PbC$_{12}$N$_{4}$H$_{10}$Cl$_{2}$ in #2
functional: r2SCAN+rVV10
hull distance: 258 meV per atom
cohesive energy per atom: 4.93 eV per atom
mass per unit volume: 2.24 g/cm³
formation energy with SOC: -0.063 eV per atom

Ho$_{2}$Te$_{5}$O$_{13}$ in #2
functional: r2SCAN+rVV10
remark: 4f levels left out
hull distance: 6 meV per atom
mass per unit volume: 6.55 g/cm³
formation energy with SOC: -1.918 eV per atom

TlBeCl3 in C2/m
functional: r2SCAN+rVV10
hull distance: 0.0 meV per atom
cohesive energy per atom: 3.58 eV per atom
mass per unit volume: 4.42 g/cm³
formation energy with SOC: -1.511 eV per atom

Ca2Al2SiO7 in P21
functional: r2SCAN
hull distance: 0.0 meV per atom
cohesive energy per atom: 6.31 eV per atom
mass per unit volume: 3.06 g/cm³
observed: Ca2Al2SiO7 (gehlenite, P-421m): density 3.048 g/cm³

Yb$_{3}$O$_{4}$Br in #63
functional: r2SCAN
hull distance: 20 meV per atom
cohesive energy per atom: 5.56 eV per atom
mass per unit volume: 8.41 g/cm³
formation energy with SOC: -3.258 eV per atom
observed: Yb3O4Br (phase not stated): density 8.367 g/cm³

Cs$_{5}$H$_{3}$Br$_{2}$ in #12
functional: r2SCAN+rVV10
hull distance: 34 meV per atom
cohesive energy per atom: 2.36 eV per atom
mass per unit volume: 3.64 g/cm³

AgZn$_{2}$AlSe$_{4}$ in #121
functional: r2SCAN
hull distance: 10 meV per atom
cohesive energy per atom: 3.22 eV per atom
mass per unit volume: 5.10 g/cm³

Rb$_{2}$FeCrF$_{6}$ in #139
functional: r2SCAN+U
hull distance: 49 meV per atom
mass per unit volume: 4.32 g/cm³

Rb$_{2}$Li$_{2}$ZrSe$_{4}$ in #12
functional: r2SCAN+rVV10
hull distance: 0.0 meV per atom
cohesive energy per atom: 3.95 eV per atom
mass per unit volume: 4.31 g/cm³

TbUSe4 in C2/m
functional: r2SCAN+rVV10
remark: 4f levels left out
hull distance: 72 meV per atom
mass per unit volume: 6.59 g/cm³
μ$_{net}$ without 4f moments: 0.00 μB per formula unit

YMnFeO$_{5}$ in #55
functional: r2SCAN+U
hull distance: 0.0 meV per atom
mass per unit volume: 5.25 g/cm³

Sr$_{4}$O(SeO$_{3}$)Se$_{2}$ in #6
functional: r2SCAN
hull distance: 116 meV per atom
cohesive energy per atom: 4.60 eV per atom
mass per unit volume: 4.44 g/cm³

C$_{19}$H$_{38}$O$_{7}$ in #1
functional: r2SCAN+rVV10
hull distance: 84 meV per atom
cohesive energy per atom: 4.37 eV per atom
mass per unit volume: 1.38 g/cm³

GaSeI in #29
functional: r2SCAN+rVV10
hull distance: 0.0 meV per atom
cohesive energy per atom: 3.04 eV per atom
mass per unit volume: 4.78 g/cm³
formation energy with SOC: -0.638 eV per atom
observed: GaSeI (phase not stated): density 4.23 g/cm³

AgHgCdCl5 in C2/c
functional: r2SCAN+rVV10
hull distance: 79 meV per atom
cohesive energy per atom: 2.42 eV per atom
mass per unit volume: 4.53 g/cm³
formation energy with SOC: -0.937 eV per atom

Sr$_{2}$La$_{2}$CoFeO$_{8}$ in #6
functional: r2SCAN+U
hull distance: 20 meV per atom
mass per unit volume: 6.18 g/cm³

Cu$_{2}$HfTeSeS in #12
functional: r2SCAN
hull distance: 60 meV per atom
cohesive energy per atom: 4.47 eV per atom
mass per unit volume: 6.69 g/cm³
formation energy with SOC: -0.811 eV per atom

SrCa5Br12 in C2/m
functional: r2SCAN+rVV10
hull distance: 13 meV per atom
cohesive energy per atom: 4.02 eV per atom
mass per unit volume: 3.50 g/cm³

β-thallium(I) nitrate
functional: r2SCAN
hull distance: 0.0 meV per atom
cohesive energy per atom: 3.67 eV per atom
mass per unit volume: 5.87 g/cm³
formation energy with SOC: -0.553 eV per atom
observed: TlNO3 (Pnma): formation enthalpy -58.01 kcal/mol (298 K); TlNO3 (form I (stable below 73 C), Pnma): density 5.5767 g/cm³ (273 K)

H4K2NaRb in Cmcm, orthorhombic
functional: r2SCAN
hull distance: 33 meV per atom
cohesive energy per atom: 1.86 eV per atom
mass per unit volume: 1.75 g/cm³

KAc(SeO$_{3}$)$_{2}$ in #148
functional: r2SCAN
hull distance: 61 meV per atom
cohesive energy per atom: 4.53 eV per atom
mass per unit volume: 4.69 g/cm³
formation energy with SOC: -1.874 eV per atom

Bi3CmS6 in P21/m
functional: r2SCAN+rVV10
hull distance: 10 meV per atom
cohesive energy per atom: 3.93 eV per atom
mass per unit volume: 6.99 g/cm³
total moment μ$_{tot}$: 0.00 μB per formula unit
formation energy with SOC: -0.801 eV per atom

PmCoH$_{6}$ in #166
functional: r2SCAN
remark: 4f levels left out
hull distance: 0.0 meV per atom
mass per unit volume: 5.55 g/cm³

LiAgTcBr$_{6}$ in #163
functional: r2SCAN+rVV10
hull distance: 16 meV per atom
cohesive energy per atom: 3.06 eV per atom
mass per unit volume: 4.98 g/cm³

KCu$_{4}$(PO$_{4}$)$_{3}$ in #2
functional: r2SCAN+U
hull distance: 0.0 meV per atom
mass per unit volume: 4.05 g/cm³

MoSe$_{2}$Cl$_{12}$ in #43
functional: r2SCAN+U+rVV10
hull distance: 0.0 meV per atom
mass per unit volume: 2.94 g/cm³

Cu$_{3}$MnO$_{6}$ in #14
functional: r2SCAN+U
hull distance: 152 meV per atom
mass per unit volume: 5.88 g/cm³

K2ZrAs2S6 in P-3
functional: r2SCAN+rVV10
hull distance: 0.0 meV per atom
cohesive energy per atom: 4.02 eV per atom
mass per unit volume: 3.04 g/cm³

Zn(IO3)(OH) in Cc
functional: r2SCAN+rVV10
hull distance: 56 meV per atom
cohesive energy per atom: 3.26 eV per atom
mass per unit volume: 4.44 g/cm³
formation energy with SOC: -0.845 eV per atom

Li$_{4}$YSbO$_{6}$ in #5
functional: r2SCAN
hull distance: 45 meV per atom
cohesive energy per atom: 4.87 eV per atom
mass per unit volume: 4.33 g/cm³
formation energy with SOC: -2.366 eV per atom

ScHfTaO$_{6}$ in #102
functional: r2SCAN
hull distance: 29 meV per atom
cohesive energy per atom: 7.49 eV per atom
mass per unit volume: 7.64 g/cm³
formation energy with SOC: -3.556 eV per atom

Ba$_{2}$Nd$_{2}$Co$_{4}$O$_{11}$ in #47
functional: r2SCAN
remark: 4f levels left out
hull distance: 26 meV per atom
mass per unit volume: 6.85 g/cm³
μ$_{net}$ without 4f moments: 0.00 μB per formula unit